Computed values

compound  space group  theory  remark  formation energy [eV atom⁻¹]  expt.
La6As3Se2S  C2/m  r2SCAN+rVV10  -  -2.13  -
Au2K3CsAs2  Pm  MACE-MPA-0 (machine-learned potential)  -  -0.49  -
Th4Sb3Te  Cmmm  r²SCAN  -  -1.12  -
HgBe6H12  R-3  r²SCAN  -  -0.05  -
tetragonal diplatinum silicide  -  RPA@PBEsol  doubtful: it includes the strain energy of another functional's geometry  -0.68  formation enthalpy -213 kJ/mol (298 K)
MnTa2O6  Pbcn  r2SCAN+U  -  -2.99  -
V5NaS8  Cm  r²SCAN  -  -1.25  -
FeNi6  I4/mmm  r²SCAN  -  -0.03  -
Cu4Ti3Si4  Immm  r²SCAN  -  -0.46  -
Na2TcPb  P-6m2  r²SCAN  -  -0.12  -
Au3Ag2In3  P63/mcm  PET-MAD-S 1.6 (machine-learned potential)  -  -0.17  -
InPt2Pd8  C2/m  r²SCAN  -  -0.20  -